Simulation summary

Task: estimate the PBEsol result for GaSc2Mg in P4/mmm, no. 123.
Answer: lowest optical phonon at the zone centre (negative if imaginary) 126.0 cm⁻¹, resistivity from phonons at 300 K (in the basal plane) 36.24 μΩ cm, resistivity from phonons at 300 K (along c) 27.04 μΩ cm, electron-phonon coupling constant λ 0.278 and electrons' mean free path at 300 K 4.675 nm

Q: What does r²SCAN give for In4ZnAu in P4/mmm, no. 123?
A: The shear modulus is 20.5 GPa, the Young's modulus is 55.0 GPa, the Poisson ratio is 0.34, the density is 8.51 g/cm³, the hydrostatic bulk modulus is 58.0 GPa and the universal anisotropy index is 0.08.

Task: estimate the r2SCAN+rVV10 result for a vertical WSeTe/W0.5Mo0.5Se2 heterostructure of monolayers.
Answer: binding energy 17.75 meV/Å², spacing 3.755 Å and interface dipole -0.094 eV

Q: What does r2SCAN+rVV10 give for K3SbSe3 in P2_13, no. 198 (for T = 300 K)?
A: The frequency below which heat is carried (50%) is 23 cm-1 and the frequency below which heat is carried (90%) is 56 cm-1.

Task: estimate the r2SCAN+U result for Cu3MoO9S in Pnma, no. 62.
Answer: calculated band gap 2.08 eV

Task: estimate the r2SCAN+U result for V6BaO11 in Cmcm, no. 63.
Answer: other spins edge below the valence band top 2.27 eV and other spins edge above the conduction band bottom 0.75 eV

Q: What does HSE06 give for ZnLiCsF6 in P312, no. 149 (in the CsLiHgF6 lattice)?
A: The lowest optical phonon at the zone centre (negative if imaginary) is -446.6 cm⁻¹.

Task: estimate the HSE06 + SOC result for hole-type charge carriers in Pt2BaS3 in P4_12_12, no. 92.
Answer: highest power factor over relaxation time (with a coefficient of at least 100 microvolt per K, 300 K) 5.1 ×10¹⁰ W/(m K² s)

Q: What does HSE06 give for NiHfTi2 in P4/mmm, no. 123?
A: The volume is 16.4 Å³/atom.

Q: What does r2SCAN+rVV10 give for Rh(001) on ZrSiO4(101) (zircon structure)?
A: The spacing is 2.03 Å.

Q: What does r²SCAN give for Ca3Mg2Pt3In in Amm2?
A: The states at Fermi level with spin-orbit coupling is 0.41 per eV per atom.

Q: What does HSE06 give for C8H6O6Pb in P-1?
A: The calculated band gap is 3.77 eV.

Task: estimate the r²SCAN result for V6CrAl in Pm-3.
Answer: nearest neighbours (V–V) 2.31 Å, nearest neighbours (V–Cr) 2.64 Å and nearest neighbours (V–Al) 2.67 Å

Q: What does HSE06 give for O vacancy in CuNb13O33 in C2/m (site 4i at 0.2 0 0.53) (remark: further charges may be stable; By its imaginary polar vibration the perfect crystal would distort at 0 K, and these numbers are for the undistorted form)?
A: The transition level above valence band (+2/+1) is 1.97 eV, the transition level below conduction band (+2/+1) is 0.00 eV, the transition level above valence band (+1/0) is 1.97 eV and the transition level below conduction band (+1/0) is 0.00 eV.

Q: What does r²SCAN give for MgCu2O4 in I4_1/a, no. 88?
A: The quadrupole coupling size (Mg) is 4.18 MHz, the highest NQR line (Mg) is 1.25 MHz, the field gradient Vzz (O) is -11.8 ×10²¹ V/m², the field gradient's asymmetry (O) is 0.60, the quadrupole coupling size (O) is 7.31 MHz and the highest NQR line (O) is 2.07 MHz.

Task: estimate the r²SCAN result for Zr2FeZn3 in R-3m.
Answer: states at the Fermi level per eV per atom of its element (Zr 4d) 0.85, states at the Fermi level per eV per atom of its element (Fe 3d) 1.47 and states at the Fermi level per eV per atom of its element (Zn 3d) 0.018

Task: estimate the r²SCAN result for InAu2BaGe in P4/nmm, no. 129.
Answer: resistivity times mean free path along worst axis 23.0 ×10⁻¹⁶ Ω m²

Task: estimate the TM result for FeOsCaP2 in I-4m2, no. 119.
Answer: energy of formation -0.71 eV/atom

Q: What does r²SCAN give for Ta4CN3 in Pm-3m, no. 221?
A: The states at the Fermi level is 0.39 per eV per atom.

Q: What does HSE06 give for In2Ru8TiSc5 in P2/m, no. 10?
A: The volume is 15.9 Å³/atom.

Task: estimate the r²SCAN result for RuMgK2H6 in P-3m1, no. 164 (for T = 300 K).
Answer: lattice thermal conductivity 6.6 W/(m K), isotopically pure lattice thermal conductivity 7.4 W/(m K), lattice thermal conductivity in 100 nm grains 4.9 W/(m K), lattice thermal diffusivity 4.3 mm²/s and isochoric heat capacity 1.51 MJ/(m³ K)

Q: What does r²SCAN give for La2SSeH2 in P-3m1, no. 164?
A: The lowest optical phonon at the zone centre (negative if imaginary) is 93.88 cm⁻¹, the mean electronic relative permittivity is 6.963, the long-wavelength refractive index (mean over directions) is 2.639 and the birefringence (extraordinary less ordinary index) is -0.052.

Task: estimate the r²SCAN result for Ru5Mg2B4 in Pbam, no. 55.
Answer: permittivity at 633 nm (ε1) 10 and permittivity at 633 nm (ε2) 19

Q: What does r2SCAN+rVV10 give for SrNa4As2 in R-3m, no. 166?
A: The nearest neighbours (Na–As) is 2.85 Å and the nearest neighbours (Sr–As) is 3.41 Å.

Task: estimate the r²SCAN result for In2Ni6C in P4/mmm, no. 123.
Answer: site moments (C) 0.03 μB

Task: estimate the r²SCAN result for Zr3C2Bi in P63/mmc.
Answer: resistivity times mean free path along worst axis 47.9 ×10⁻¹⁶ Ω m²

Q: What does r²SCAN give for MgYSi in P-62m, no. 189?
A: The resistivity times mean free path along worst axis is 56.2 ×10⁻¹⁶ Ω m² and the spin polarisation of current is 12 %.

Task: estimate the r²SCAN result for Zn2CuGeSe4 in I-42m, no. 121.
Answer: interband ε2 (0.5 eV) 0.00, interband ε2 (0.75 eV) 0.03, interband ε2 (1 eV) 3.4, interband ε2 (1.25 eV) 4.4, interband ε2 (1.5 eV) 3.6 and interband ε2 (2 eV) 4.6

Q: What does r²SCAN give for HfWN2 in Pnma?
A: The volume is 10.9 Å³/atom.

Q: What does HSE06 + SOC give for hole-type charge carriers in Ga2Ag2TeS3 in C2, no. 5?
A: The Seebeck coefficient at 300 K (doping 1e+18 per cm³) is 484 μV/K, the Seebeck coefficient at 300 K (doping 1e+19 per cm³) is 296 μV/K, the Seebeck coefficient at 300 K (doping 1e+20 per cm³) is 168 μV/K and the Seebeck coefficient at 300 K (doping 1e+21 per cm³) is 101 μV/K.

Task: estimate the r2SCAN+rVV10 with HSE06 band edges result for Se vacancy in Bi4SiSe7 in P-3m1 (site 2d at 1/3 2/3 0.66, in the growth that favours it most) (remark: By its imaginary polar vibration the perfect crystal would distort at 0 K, and these numbers are for the undistorted form).
Answer: formation energy with Fermi level at valence band top (charge +2) 0.38 eV and formation energy with Fermi level at valence band top (charge 0) 1.08 eV

Task: estimate the HSE03 result for In6CoLa in P4/mmm, no. 123.
Answer: elastic constant C33 91.64 GPa, elastic constant C44 27.11 GPa, Poisson's ratio (Hill average) 0.310, longitudinal speed of sound in a polycrystal 3.666 km/s, transverse speed of sound in a polycrystal 1.922 km/s and elastic Debye temperature 221.2 K